Computed values

[DFT-r2SCAN] Ba6Co2N6O in R-3, #148: net magnetic moment μ = 0.40 μ_B/atom
[r²SCAN + spin-orbit coupling] DyTe2Tl in R-3m, #166, free carriers (electrons) (remark: The undoped crystal's own electrons and holes change the coefficient by 10 μV/K or more up to 10¹⁸ per cm³ at 600 K and up to 10¹⁹ at 900 K, and the second set's often at heavier doping and lower temperature too. Those values hang on the gap, and on giving electrons and holes the same relaxation time. r2SCAN usually makes a gap too narrow. In the DFT code and without spin-orbit coupling, HSE06 gives these bands a gap of 0.95 eV): Seebeck coefficient at 600 K and a carrier concentration of 1e+18 cm⁻³ = -658 uV/K, Seebeck coefficient at 600 K and a carrier concentration of 1e+19 cm⁻³ = -490 uV/K, Seebeck coefficient at 600 K and a carrier concentration of 1e+20 cm⁻³ = -293 uV/K, Seebeck coefficient at 600 K and a carrier concentration of 1e+21 cm⁻³ = -103 uV/K
[r²SCAN+rVV10] Ca3GeSe4 in Pmm2, #25: mean on-site interatomic force constant (IFC) for Ca = 83 N/m, mean on-site interatomic force constant (IFC) for Ge = 55 N/m, mean on-site interatomic force constant (IFC) for Se = 82 N/m
[DFT-r2SCAN] Br2O2U in Pnma, #62: average QTAIM atomic volume of U = 16.4 Å3, average QTAIM atomic volume of O = 16.6 Å3, average QTAIM atomic volume of Br = 34.2 Å3
[DFT-r2SCAN] Fe2Ge2La in I4/mmm, #139: net magnetic moment μ = 1.09 μ_B/atom
[DFT-r2SCAN] GaRu3Y3 in Cmcm, #63: G = 37 GPa, modulus of elasticity in tension = 99 GPa
[DFT-HSE06] BiGe2S6Sb in Cm, #8: theoretical E_g = 1.09 eV
[DFT-r2SCAN] Pd12Sn7Y2 in P-3, #147: formation energy per atom = -0.62 eV atom⁻¹
[DFT-r2SCAN] Mg4Au5Zn in P4/mmm: reflectivity (450 nm) = 86 %, reflectivity (550 nm) = 86 %, reflectivity (633 nm) = 83 %, reflectivity (650 nm) = 84 %
[DFT-r2SCAN] Ag2Au6In in C2/m, #12: elastic modulus c44 = 27.9 GPa, elastic modulus c55 = 21.9 GPa, elastic modulus c66 = 30.3 GPa, elastic modulus c15 = 12.1 GPa, elastic modulus c25 = -3.2 GPa, elastic modulus c35 = -11.9 GPa
[DFT-r2SCAN] CaLa4Si3O13 in P63: conduction-band effective mass = 4.90 m0
[AK13] B-Ta2O5 in C2/c, -3% uniaxial strain along [100] (remark: doubtful): conduction-band effective mass = 1.78 m0
[DFT-r2SCAN] La5Pt3Cu2Al15 in I4mm: mean Bader charge on lanthanum atoms = 1.44 e, mean Bader charge on platinum atoms = -3.52 e, mean Bader charge on copper atoms = -2.17 e, mean Bader charge on aluminum atoms = 0.51 e
[r²SCAN+rVV10 with HSE06 band edges] cubic zinc diselenide (100)/cubic silicon(100) heterointerface: valence band offset ΔE_v (positive if lower in Si) = -0.198 eV, conduction band offset ΔE_c (positive if lower in Si) = 0.339 eV
[r²SCAN + spin-orbit coupling] Al2MgSe4 in R-3m, #166, p-type conduction: Seebeck coefficient at 600 K and a carrier concentration of 1e+18 cm⁻³ = 604 uV/K, Seebeck coefficient at 600 K and a carrier concentration of 1e+19 cm⁻³ = 407 uV/K, Seebeck coefficient at 600 K and a carrier concentration of 1e+20 cm⁻³ = 222 uV/K, Seebeck coefficient at 600 K and a carrier concentration of 1e+21 cm⁻³ = 111 uV/K
[DFT-PBEsol] Heusler Co2HfSn: average DOS within approximately ±0.2 eV of the Fermi level = 0.468 states/eV per atom, average Fermi velocity = 2.759 10⁵ m/s, degree of spin polarisation around E_F = -5.83 %, highest spin magnetic moment among all atomic sites = 1.017 μB